We ran r2SCAN on Mn17Ge3As4 (space group P4mm) and found that its volume of the unit cell (Z = 1) is 373.7 Å³.

When B4O5S (space group #11) is calculated with r2SCAN+rVV10, the cell volume is 241.2 Å³ and the number of atoms in the cell is 20.

We ran r2SCAN+rVV10 on Ni2Te6V (space group #12) and found that its unit cell volume (18 atoms) is 453.5 Å³.

When Ag4Au4Si (space group #139) is calculated with MACE-MPA-0 (machine-learned potential) (remark: doubtful: it relaxed to a cell whose proportions differ from the given one's by over 8%), the volume of the conventional unit cell (18 atoms) is 318.2 Å³.

When C2H15MgNO11S (space group #2) is calculated with r2SCAN+rVV10, the unit cell volume is 506.5 Å³, the number of atoms in the cell is 62 and the volume per atom is 8.170 Å³.

We ran PET-OMat-S (machine-learned potential) on Mg3SSe2 (space group #36) and found that its unit cell volume (Z = 4) is 613.9 Å³ and its volume per atom is 25.58 Å³.

We ran SevenNet-l3i5 (machine-learned potential) on AlFe2Zr2 (space group #71) and found that its volume of the unit cell (Z = 2) is 162.8 Å³.

We ran HSE06 on BiIrO6Pb2 (space group #148) and found that its unit cell volume (hexagonal axes, 30 atoms) is 431.3 Å³ and its volume per atom is 14.38 Å³.

We ran MACE-MPA-0+D3(BJ) (machine-learned potential) on ScTaO4 (space group Pnc2) and found that its cell volume (12 atoms) is 140.7 Å³.

When GeMg2S4 (space group #121) is calculated with r2SCAN+rVV10, the volume of the unit cell (Z = 2) is 330.9 Å³.

We ran PET-OMat-S (machine-learned potential) on Zr8Co2FeNi (space group P422) and found that its unit-cell volume (12 atoms) is 222.9 Å³.

We ran r2SCAN on FeIn3 (space group #136) and found that its conventional cell volume (16 atoms) is 333.8 Å³ and its volume per atom is 20.86 Å³.

When BeHgZnTe3 (space group Imm2) is calculated with MACE-MPA-0 (machine-learned potential), the unit-cell volume is 353.3 Å³, the number of formula units Z is 2 and the volume per atom is 29.44 Å³.

When O6SnSr2Zr (space group #225) is calculated with PET-OMat-S (machine-learned potential), the cell volume (40 atoms) is 568.1 Å³.

We ran PBEsol on half-Heusler CoGeV and found that its volume of the unit cell (12 atoms) is 161.5 Å³.

We ran r2SCAN on Co3Os4 (space group R-3m) and found that its unit cell volume (hexagonal axes) is 285.4 Å³, its number of atoms in the cell is 21 and its volume per atom is 13.59 Å³.